Simulation summary

monoclinic Cs2ThCl4IBr in Cm, No. 8 was studied in r²SCAN, where its unit cell volume (Z = 2) equals 689.0 Å³. Within PBE, orthorhombic CrTeMoO9 in Amm2, No. 38 is found to have a unit cell volume (Z = 2) of 331.4 Å³ and a volume per atom of 13.81 Å³. BaB5O4 in Pmn21 was studied in PBEsol, where its unit cell volume (40 atoms) equals 387.6 Å³ and its volume per atom equals 9.690 Å³. Within r2SCAN+D3(BJ), W2SeTe3 in Pm is found to have a unit cell volume of 151.6 Å³, a number of formula units Z of 1 and a volume per atom of 25.27 Å³. Within r²SCAN, tetragonal Nb2RuNi in P4/mmm, No. 123 is found to have a unit cell volume of 59.53 Å³, a number of atoms in the cell of 4 and a volume per atom of 14.88 Å³. Within PBEsol, orthorhombic Ba2PbBi2 in Cmc2_1, No. 36 is found to have a unit cell volume of 799.7 Å³, a number of formula units Z of 4 and a volume per atom of 39.99 Å³. Within PBEsol, cubic CoAl2O4 in Fd-3m, No. 227 (remark: not the ground state) is found to have a unit cell volume (Z = 8) of 529.2 Å³ and a volume per atom of 9.449 Å³. Pd5Cu3 in P4/mmm was studied in PBEsol, where its unit cell volume equals 107.2 Å³ and its number of atoms in the cell equals 8.